{"formula": "LiScOS", "sg": "P21/c", "xc": "r²SCAN", "splitting of the top two valence bands [eV]": 0.21}
{"formula": "amorphous La71Zr29 oxide", "xc": "r2SCAN+rVV10", "remark": "a learned potential made the glass", "high-frequency dielectric constant ε_∞": 4.34, "ε_s": 25.6}
{"formula": "SrBi2O4(100) (C2/m) with a ThN(100) (Fm-3m) overlayer", "xc": "r2SCAN+rVV10", "shortest interatomic distance across the interface [Å]": 2.22, "interfacial dipole [eV]": 0.60}
{"formula": "MgCuYSe3", "sg": "P21/m, monoclinic", "xc": "r2SCAN with spin–orbit coupling", "remark": "The undoped crystal's own electrons and holes change the coefficient by 10 μV/K or more up to 10¹⁸ per cm³ at 900 K, and the second set's often at heavier doping and lower temperature too. Those values hang on the gap, and on giving electrons and holes the same relaxation time. r2SCAN usually makes a gap too narrow", "ratio of electrical conductivity to relaxation time along the highest-conductivity axis at 600 K without doping [×10¹⁸ per Ω m s]": 0.00094, "ratio of electrical conductivity to relaxation time along the highest-conductivity axis at 900 K without doping [×10¹⁸ per Ω m s]": 0.035, "undoped conductivity-to-relaxation-time ratio in the second most conductive principal direction at 600 K [×10¹⁸ per Ω m s]": 0.00063, "undoped conductivity-to-relaxation-time ratio in the second most conductive principal direction at 900 K [×10¹⁸ per Ω m s]": 0.024, "undoped σ/τ along the least conducting axis at 600 K [×10¹⁸ per Ω m s]": 0.00014, "undoped σ/τ along the least conducting axis at 900 K [×10¹⁸ per Ω m s]": 0.0055}
{"formula": "ZnCdMg30O32", "sg": "P4/mmm, tetragonal", "xc": "r²SCAN", "zz component of the Cd electric-field-gradient tensor in its principal axis system [×10²¹ V/m²]": 0.154, "cadmium electric field gradient (EFG) asymmetry parameter": 0.00, "zz component of the Zn electric-field-gradient tensor in its principal axis system [×10²¹ V/m²]": 0.87, "zinc electric field gradient (EFG) asymmetry parameter": 0.00, "Zn NQCC (absolute value) [MHz]": 2.57, "highest ν_NQR(Zn) [MHz]": 0.771}
{"formula": "CsClF2", "sg": "Pnnm, orthorhombic", "xc": "r²SCAN", "density-of-states mass of conduction electrons [m_e]": 9.6, "effective density of states in the conduction band at room temperature [per cm³]": 7.4e+20, "energy separation to the next conduction band [eV]": 0.00, "hole eff. mass [m_e]": 11, "effective hole mass for density of states calculations [m_e]": 9.2, "effective density of states at the valence band edge at room temperature [per cm³]": 6.9e+20}
{"formula": "Fm-3m Pt(110) on P31c Si3N4(10-10)", "xc": "r2SCAN+rVV10", "remark": "this method failed a lab check: work of separation", "separation work [J/m2]": 2.84}
{"formula": "Hg3RuO2F6", "sg": "P-3m1", "xc": "r2SCAN+rVV10 shifted to the HSE06 gap", "calculated absorption onset relative to the band gap [eV]": 0.00, "direct absorption edge (α = 10 μm⁻¹) [eV]": 3.98, "direct contribution to the absorption coefficient at 589 nm [per μm]": 0.00, "theoretical maximum power conversion efficiency of a 0.5 μm thick solar cell from direct absorption [%]": 2.6}
{"formula": "SnU3Tl3S8", "sg": "R-3m, rhombohedral", "xc": "r2SCAN+rVV10", "saturation magnetization [T]": 0.19, "electron spin polarisation at ε_F [%]": 100}
{"formula": "NbSr3N3", "sg": "Cmcm, orthorhombic", "case": "at the lattice parameters of Ca3NbN3", "xc": "TASK", "calculated minimum direct band gap [eV]": 1.745}
{"formula": "AlRuBa2O6", "sg": "Fm-3m, cubic", "xc": "v2-sregTM", "remark": "not the ground state", "magnetization M [μB per atom]": 0.30}
{"formula": "Sn4SSeTe2", "sg": "R-3m, rhombohedral", "xc": "DFT-LDA", "G_VRH [GPa]": 34.19, "modulus of elasticity (Hill average) [GPa]": 84.91, "elastic modulus C11 [GPa]": 99.36, "elastic modulus C12 [GPa]": 27.33, "elastic modulus C13 [GPa]": 40.52, "elastic modulus C33 [GPa]": 78.33}